Simulation summary

Task: estimate the AMSET without the carriers' screening of phonons (r²SCAN's bands fitted to HSE06's, with spin-orbit coupling) result for tetragonal Si<sub>41</sub>C<sub>39</sub> (P-4) (temperature: 900, bands: hse06, carriers: holes, doping: 19).
Answer: Seebeck coefficient with 10¹⁹ holes per cm³ at 900 K by AMSET 537 μV/K, peak power factor with holes at 900 K by AMSET 4.4 μW/(cm K²), peak power factor with holes at 900 K by AMSET along the best axis 5.6 μW/(cm K²), ratio of the best axis's peak power factor with holes at 900 K by AMSET to the worst axis's at that doping 1.4 and peak figure of merit with holes at 900 K for an assumed lattice 0.38

Task: estimate the AMSET without the carriers' screening of phonons (r²SCAN's bands fitted to HSE06's, with spin-orbit coupling) result for orthorhombic MgAg<sub>2</sub>GeTe<sub>4</sub> (Pmn2<sub>1</sub>) (temperature: 900, bands: hse06, carriers: holes, doping: 19).
Answer: Seebeck coefficient with 10¹⁹ holes per cm³ at 900 K by AMSET 385 μV/K